First-principles data

We ran r²SCAN + spin-orbit coupling on Y2HfO5 [C2/c] and found that its valence-band spin splitting Δ_v is 0.00 meV, its spin-splitting coefficient α_VB is 0.00 eV Å, its conduction-band spin splitting is 0.00 meV and its conduction-band spin-splitting coefficient α is 0.00 eV Å.

When LaAgPoS [R-3m] is calculated with r²SCAN + spin-orbit coupling, the valence-band spin splitting Δ_v is 0.00 meV, the spin-splitting coefficient α_VB is 0.00 eV Å, the conduction-band spin splitting is 0.00 meV and the conduction-band spin-splitting coefficient α is 0.00 eV Å.